Calculations on Cu with EAM (force field) yield a unit cell volume (4 atoms) of 47.19 Å³ and a volume per atom of 11.80 Å³.
Calculations on SnSiGe2 [P-4m2] with revPBE yield a unit cell volume of 107.2 Å³ and a number of formula units Z of 1.
Calculations on Rb2Te3 [Pnma] with r²SCAN+rVV10 yield a unit cell volume of 799.4 Å³ and a number of formula units Z of 4.
Calculations on CdBa2F6 [Immm] with MS0 yield a unit cell volume of 314.8 Å³ and a number of formula units Z of 2.